orthorhombic Pt1 Sb2 Sr1 (#63) by r²SCAN => unit cell volume (16 atoms) 432.1 Å³, volume per atom 27.00 Å³
rhombohedral C1 N3 Ti4 (#166) by vdW-DF3-opt2 => cell volume V (hexagonal axes) 230.1 Å³, number of atoms in the cell 24